{"compound": "GaAlAs2", "space_group": "P-3m1", "method": "r2SCAN", "cell volume V [Å³]": 74.72, "number of formula units Z": 1}
{"compound": "Sc3HfOs8", "space_group": "P3m1, no. 156", "method": "r2SCAN", "cell volume V [Å³]": 198.1, "number of formula units Z": 1, "volume per atom [Å³]": 16.51}
{"compound": "SrLaY2Se4", "space_group": "P2/m, no. 10", "method": "r2SCAN+rVV10", "cell volume V (8 atoms) [Å³]": 208.5}
{"compound": "Y16Bi15RuO48", "space_group": "P1, no. 1", "method": "r2SCAN", "cell volume V [Å³]": 1266, "number of atoms in the cell": 80}
{"compound": "TaWCo4B2", "space_group": "Amm2, no. 38", "method": "r2SCAN", "cell volume V [Å³]": 167.8, "number of atoms in the cell": 16}
{"compound": "B3O4Cl", "space_group": "P2_1, no. 4", "method": "r2SCAN+rVV10", "cell volume V [Å³]": 227.0, "number of atoms in the cell": 16, "volume per atom [Å³]": 14.19}
{"compound": "face-centered cubic elemental lithium", "method": "PET-OMAD-S (machine-learned potential)", "cell volume V [Å³]": 80.89, "number of atoms in the cell": 4}
{"compound": "cubic perovskite caesium calcium chloride", "space_group": "Pm-3m, no. 221", "method": "PBEsol", "cell volume V [Å³]": 153.1, "number of atoms in the cell": 5}
{"compound": "AgZn3", "space_group": "I4/mmm, no. 139", "method": "r2SCAN+SOC", "cell volume V (Z = 2) [Å³]": 118.1}
{"compound": "Ta3TiV6Cu2", "space_group": "R3m", "method": "PET-OMAD-S (machine-learned potential)", "cell volume V (hexagonal axes, Z = 3) [Å³]": 508.3}
{"compound": "ordered AlP0.5As0.5", "space_group": "P-4m2, no. 115", "method": "PET-OMAD-S (machine-learned potential)", "cell volume V [Å³]": 173.1, "number of atoms in the cell": 8, "volume per atom [Å³]": 21.63}
{"compound": "CsGeH3", "space_group": "Cm, no. 8", "method": "r2SCAN+rVV10", "cell volume V [Å³]": 222.5, "number of atoms in the cell": 10, "volume per atom [Å³]": 22.25}
{"compound": "pyrite-type osmium diselenide", "method": "revTPSS", "cell volume V (12 atoms) [Å³]": 211.0}
{"compound": "Hf5Si3", "space_group": "P63/mcm", "method": "LAK", "cell volume V (16 atoms) [Å³]": 299.5}
{"compound": "BaTi5O11 (barium pentatitanate)", "space_group": "P2_1/c, no. 14", "method": "PBE0", "cell volume V [Å³]": 801.0, "number of formula units Z": 4}
{"compound": "W2TiCuAl8", "space_group": "P312, no. 149", "method": "PBEsol", "cell volume V (Z = 1) [Å³]": 180.0}